Within DFT-r2SCAN, In2Ag3 [Fddd, orthorhombic] is found to have an electronic DOS in a window of about ±0.2 eV centered on the Fermi energy of 0.307 states/eV per atom.

The (001) surface of MnFe3Ni2 [C2/m] (15.6 Å film) was studied in DFT-r2SCAN, where its electronic DOS in a window of about ±0.2 eV centered on the Fermi energy equals 0.753 states/eV per atom, its spin polarization near E_F equals -57.25 % and its maximum spin magnetic moment on a single atom equals 3.837 μB.